We ran r2SCAN on hexagonal Re3Pt4 (space group P6_3/m) and found that its total spin moment per formula unit is 0.00 μB.

When tetragonal SrPd2In2 (space group I4/mmm) is calculated with PBEsol, the total spin moment per formula unit is 0.00 μB.

When triclinic Ac6NiI10 (space group P-1) is calculated with r²SCAN+rVV10, the total spin moment per formula unit is 0.00 μB.

We ran r²SCAN+rVV10 on rhombohedral AgSbTe3 (space group R-3m) and found that its total spin moment per formula unit is 0.00 μB.

We ran MS0 on Co2NiRu5 (space group I4/mmm) (remark: another spin order may be lower) and found that its total spin moment per formula unit is 3.33 μB.

We ran HSE06+D3 on orthorhombic chromium dibromide (space group Cmc2_1) (remark: not the ground state) and found that its total spin moment per formula unit is 4.00 μB.

We ran r2SCAN on hexagonal GdAuSi (space group P-6m2) and found that its total spin moment per formula unit is 0.00 μB.

We ran r2SCAN on Sr2GaIrO6 (space group C2/m) (remark: the magnetic order is undecided) and found that its total spin moment per formula unit is 0.00 μB.

When monoclinic LiIn2NpBr6 (space group P2_1/c) is calculated with r²SCAN+U, the total spin moment per formula unit is 4.0 μB.

When Zn2GeSiAs4 (space group Pc) is calculated with HSE06, the total spin moment per formula unit is 0.00 μB.

We ran BLYP on BaIrO3 (space group Pm-3m) and found that its total spin moment per formula unit is 0.00 μB.

We ran HSE06 on Fe4Pt3Pd (space group C2/m) (remark: another spin order may be lower) and found that its total spin moment per formula unit is 14.59 μB.

We ran r²SCAN+rVV10 on tetragonal Sr2HfZrSb2 (space group P-4m2) and found that its total spin moment per formula unit is 0.00 μB.

We ran r²SCAN+rVV10 on La5SbAs4 (space group P4/nmm) and found that its total spin moment per formula unit is 0.00 μB.

We ran r2SCAN on orthorhombic Na2CdS2 (space group Pccn) and found that its total spin moment per formula unit is 0.00 μB.

We ran r2SCAN on LiGd2RhO6 (space group P21/c) and found that its total spin moment per formula unit is 12.0 μB.

We ran PBE on cubic MgAuGe (space group F-43m) and found that its total spin moment per formula unit is 0.00 μB.

We ran r²SCAN+U on NaCeIn2I6 (space group R3) and found that its total spin moment per formula unit is 1.0 μB.

When rhombohedral ScTi2FeO6 (space group R3) is calculated with WC (remark: another spin order may be lower), the total spin moment per formula unit is 3.0 μB.

When orthorhombic Cs2CrAs2 (space group Ibam) is calculated with r²SCAN+rVV10, the total spin moment per formula unit is 2.0 μB.

We ran PBEsol on tetragonal Fe2Co3Pd3 (space group P4mm) (remark: another spin order may be lower) and found that its total spin moment per formula unit is 11.72 μB.

We ran r²SCAN+rVV10 on rhombohedral LaMn2SnBi5 (space group R3m) (remark: the magnetic order is undecided) and found that its total spin moment per formula unit is 3.53 μB.

When monoclinic Sr4HfTi2O10 (space group P2_1) is calculated with HSE06, the total spin moment per formula unit is 0.00 μB.

We ran r²SCAN+rVV10 on Sc3Mg2Zr (space group P4/mmm) and found that its total spin moment per formula unit is 0.00 μB.